Simulation summary

Compound  Space group  Functional  Bulk modulus [GPa]
trisodium borate (Na3BO3)  P6_3/m, No. 176  r2SCAN  55
Y2Si  Cmcm, No. 63  r2SCAN  63
La3MnFeSe7  P6_3, No. 173  r2SCAN  49
CaCu5  P6/mmm, No. 191  r2SCAN  104
RbPN2  I4/mcm, No. 140  PBEsol  20
Nb3Cu2N  P4132  r2SCAN  215
Ti6Ge2Si  P-62m, No. 189  r2SCAN  142
YZrFe4Si4  P4/mmm, No. 123  r2SCAN  141